| crystal | symmetry | theory | result |
|---|---|---|---|
| tetragonal MgCoF4 | I41md | r2SCAN+U | Néel temperature 5.3 K; mean-field ordering temperature 12 K; Curie-Weiss temperature θ_CW -19 K; magnon bandwidth 2.1 meV; fastest spin-wave speed 0.63 km/s |
| Ra2CuSi2O7 | P-421m | r2SCAN+U | Néel temperature 8.8 K; mean-field ordering temperature 17 K; Curie-Weiss temperature θ_CW -17 K; magnon bandwidth 8.6 meV; fastest spin-wave speed 5.5 km/s; minimum spin-wave velocity 0.77 km/s |
| Sr2Fe(BO3)2 | C2/m | r2SCAN+U | Néel temperature 7.3 K; mean-field ordering temperature 24 K; Curie-Weiss temperature θ_CW -29 K |
| monoclinic K2FeP2S6 | P21/c | r2SCAN | Néel temperature 11 K; mean-field ordering temperature 27 K; Curie-Weiss temperature θ_CW -29 K; magnon bandwidth 3.6 meV; fastest spin-wave speed 3.1 km/s; minimum spin-wave velocity 0.61 km/s |
| monoclinic Zr2FeGe | P21/m | r2SCAN | Néel temperature 577 K; mean-field ordering temperature 778 K; Curie-Weiss temperature θ_CW -417 K; magnon bandwidth 387 meV; fastest spin-wave speed 110 km/s; minimum spin-wave velocity 84 km/s |
| monoclinic Ag3BiCl7 | Cm | r2SCAN+rVV10 | Néel temperature 11 K; mean-field ordering temperature 16 K; Curie-Weiss temperature θ_CW 5.8 K; magnon bandwidth 13 meV; fastest spin-wave speed 4.7 km/s; minimum spin-wave velocity 1.4 km/s |
| monoclinic Sc5Ir | C2/m | r2SCAN | Néel temperature 125 K; mean-field ordering temperature 190 K; Curie-Weiss temperature θ_CW 43 K; magnon bandwidth 356 meV |
| triclinic MgFe2(PO4)2 | P1 | r2SCAN+U | Néel temperature 14 K; mean-field ordering temperature 23 K; Curie-Weiss temperature θ_CW -7.5 K; magnon bandwidth 4.1 meV; fastest spin-wave speed 1.2 km/s; minimum spin-wave velocity 0.36 km/s |
| orthorhombic VWPt2 | Cmmm | r2SCAN | Néel temperature 440 K; mean-field ordering temperature 655 K; magnon bandwidth 470 meV; fastest spin-wave speed 120 km/s |
| orthorhombic RbGd2CuS4 | Cmcm | r2SCAN | Néel temperature 9.1 K; mean-field ordering temperature 14 K; Curie-Weiss temperature θ_CW -18 K; magnon bandwidth 1.1 meV; fastest spin-wave speed 0.57 km/s; minimum spin-wave velocity 0.33 km/s |